{"formula": "K₂TiO₃", "sg": "Cmcm", "case": "free carriers (electrons)", "xc": "r2SCAN+SOC", "peak thermoelectric power factor per relaxation time at 300 K [×10¹⁰ W/(m K² s)]": 8.1, "peak thermoelectric power factor per relaxation time at 600 K [×10¹⁰ W/(m K² s)]": 17, "peak thermoelectric power factor per relaxation time at 900 K [×10¹⁰ W/(m K² s)]": 20}
{"formula": "AlSb", "sg": "P4₂/mnm", "case": "free carriers (electrons)", "xc": "r2SCAN+SOC", "remark": "The undoped crystal's own electrons and holes change the coefficient by 10 μV/K or more up to 10¹⁸ per cm³ at 900 K, and the second set's often at heavier doping and lower temperature too. Those values hang on the gap, and on giving electrons and holes the same relaxation time. r2SCAN usually makes a gap too narrow. HSE06 gives these bands a gap of 1.12 eV", "maximum PF/τ at 300 K with a Seebeck coefficient of at least 100 μV/K in magnitude [×10¹⁰ W/(m K² s)]": 4.4, "maximum PF/τ at 600 K with a Seebeck coefficient of at least 100 μV/K in magnitude [×10¹⁰ W/(m K² s)]": 27}